crystal	space group	theory	enthalpy of formation [eV atom⁻¹]
Sn3Se4	R-3m	optB86b-vdW	-0.41